First-principles data

formula	symmetry	theory	remark	result
LuIBr	P21/m	HSE06+D3(BJ)	-	volume of the unit cell (6 atoms) 175.4 Å³; volume per atom 29.24 Å³
tetragonal Y2Pd2In	No. 127	CHGNet 0.3.0 (machine-learned potential)	-	volume of the unit cell (Z = 2) 225.4 Å³
tetragonal ZrVNi2Ge4	No. 99	SevenNet-l3i5 (machine-learned potential)	-	volume of the unit cell (8 atoms) 119.7 Å³; volume per atom 14.96 Å³
orthorhombic Ga2Al2In3P7	No. 44	PBE0	-	volume of the unit cell 629.5 Å³; number of atoms in the cell 28; volume per atom 22.48 Å³
rhombohedral CsLiSn2O3	No. 167	r²SCAN+rVV10	-	volume of the unit cell (hexagonal axes, 42 atoms) 914.8 Å³; volume per atom 21.78 Å³
tetragonal TaNi2Si2	No. 139	HSE06	-	volume of the unit cell 126.0 Å³; number of formula units Z 2
trigonal Ta3Zr3CN2	No. 156	PBEsol	-	volume of the unit cell (9 atoms) 131.3 Å³; volume per atom 14.59 Å³
Ti3MoRu3Co	P4mm	MACE-MPA-0 (machine-learned potential)	-	volume of the unit cell 114.4 Å³; number of atoms in the cell 8; volume per atom 14.29 Å³
tetragonal Nb5Mo4Ir	No. 123	r2SCAN	-	volume of the unit cell 166.2 Å³; number of atoms in the cell 10
NiS2	P-3m1	LDA	doubtful: it relaxed to a cell whose proportions differ from the given one's by over 8%	volume of the unit cell (Z = 1) 42.06 Å³
cubic IrNi	No. 221	LDA	-	volume of the unit cell (Z = 1) 23.90 Å³
tetragonal ZrAl2Si	No. 119	r2SCAN	-	volume of the unit cell 131.1 Å³; number of formula units Z 2